First-principles data

cubic PdMg3Ba [Pm-3m] / DFT-r2SCAN / M_tot: 0.49 μB per formula unit
Ac2BeSiO6 [Fm-3m] / DFT-r2SCAN / net magnetic moment: 0.00 μB per formula unit
monoclinic Cu3Mn4As4 [Pm] / DFT-r2SCAN / net moment m per formula unit: 0.00 μB
chalcopyrite cadmium germanium arsenide [I-42d] / r2SCAN+rVV10 / M_tot: 0.00 μB per formula unit
trigonal Mn2MgP2 [P-3m1] / PBEsol+U+SOC (remark: other calculations of this phase find no net moment) / magnetic moment per formula unit: 2.09 μB
SrAg4Cd [P-6m2] / DFT-r2SCAN / magnetic moment: 0.00 μB/formula unit
hexagonal AlOs3Zr3Si2 [P-62m] / DFT-r2SCAN / total spin moment: 0.00 μB per formula unit
rhombohedral Mo2Se3S [R3m] / DFT-r2SCAN / magnetic moment per formula unit: 0.00 μB
monoclinic Au2Ni2Se5 [P2_1/m] / r2SCAN+rVV10 (remark: the magnetic order is undecided) / magnetic moment per formula unit: 0.4 μB
rhombohedral BaLiCl3 [R-3c] / PBE0 / total spin moment: 0.00 μB per formula unit
cubic Cu12Sb4S13 [I-43m] / vdW-DF3-opt2 / total spin moment: 0.00 μB per formula unit
Ag2CuPSe4 [I-4] / DFT-r2SCAN / total spin moment: 0.00 μB/formula unit
trigonal Mn2CaP2 [P-3m1] / DFT-PBEsol (remark: other calculations of this phase find no net moment) / magnetic moment: 3.37 μB/formula unit
layered perovskite TiLaLiO4 / DFT-HSE06 / magnetic moment: 0.00 μB/formula unit
rhombohedral silver bismuth telluride [R-3m] / r2SCAN+rVV10 / net moment per formula unit: 0.00 μB
monoclinic Au5Ni [C2/m] / DFT-r2SCAN / magnetic moment per formula unit: 0.00 μB
marcasite ruthenium diphosphide / DFT-r2SCAN / net magnetic moment: 0.00 μB/formula unit
hexagonal CrHfN2 [P-6m2] / DFT-PBEsol (remark: another spin order may be lower) / total magnetic moment per formula unit: 1.78 μB
monoclinic PtVS2Se2 [P2/m] / r2SCAN+rVV10 (remark: another spin order may be lower) / total magnetic moment: 1.28 μB per formula unit
CaFeZr2N4 [Cmcm] / DFT-r2SCAN / magnetic moment: 0.00 μB per formula unit
orthorhombic WCrRa2O6 [Cmc2_1] / r2SCAN+U+rVV10 / net moment per formula unit: 0.00 μB
YAg2F6 [C2/m] / DFT-r2SCAN / magnetic moment: 1.00 μB/formula unit
orthorhombic BeGeN2 [Cmmm] / DFT-HSE06 / magnetic moment: 0.00 μB/formula unit
orthorhombic MnZrCaSrO6 [Pmmm] / DFT-PBEsol (remark: another spin order may be lower) / magnetic moment: 3.0 μB per formula unit
tetragonal BeGeTeO6 [P4_2nm] / r2SCAN+rVV10 / total spin moment per formula unit: 0.00 μB
trigonal PtVS4 [P-3m1] / DFT (LDA) (remark: another spin order may be lower) / magnetic moment per formula unit: 0.99 μB
tetragonal Zn2TcTi3 [P4/mmm] / DFT-r2SCAN / total magnetic moment: 0.00 μB/formula unit
orthorhombic VLuB4 [Cmmm] / DFT-PBE / total magnetic moment: 0.00 μB per formula unit
orthorhombic Ti2NbHfO8 [Cmm2] / DFT-PBEsol (remark: another spin order may be lower) / total magnetic moment: 0.79 μB per formula unit
RbCoGaF6 [P312] / DFT-HSE06 (remark: another spin order may be lower) / magnetic moment: 3.00 μB/formula unit
rhombohedral Zn2SbMn3O8 [R-3m] / DFT-r2SCAN (remark: not the ground state) / total magnetic moment per formula unit: 14.00 μB
Mn2Au [I4/mmm] / DFT-PBEsol (remark: not the ground state) / total spin moment: 6.75 μB per formula unit